formula  space group  system  method  result
BaPd6As4  P-6m2  -  r²SCAN  number of electrons in occupied 5p states per Ba atom 5.9; centre of gravity of the occupied Ba 5p states with respect to the Fermi energy -13.12 eV; number of electrons in occupied 4d states per Pd atom 9.2; centre of gravity of the occupied Pd 4d states with respect to the Fermi energy -3.24 eV; number of electrons in occupied 4s states per As atom 1.7; centre of gravity of the occupied As 4s states with respect to the Fermi energy -11.50 eV
Cd2InSbO6  R3  neutral Sb-on-Cd antisite (6-fold site), 30-atom cell  PBEsol  theoretical widest gap in the density of states around E_F 0.554 eV; theoretical energy separation between the highest filled and lowest empty states 0.000 eV
LaRhIr  Imma  -  r²SCAN  ω_p 3.1 eV; r.m.s. band velocity at the Fermi level 0.43 ×10⁶ m/s; electronic density of states N(E_F) for both spin directions 0.38 per eV per atom; electron-phonon interaction constant λ_el-ph 0.31; electron-phonon coupling parameter for transport 0.32; λ_tr-weighted median phonon energy 12 meV
Sr2Ca(PO4)2(10-11) surface  R-3m  terminated by a half layer of Ca over Sr, from the bulk band edges  HSE06  surface electron affinity χ -1.4 eV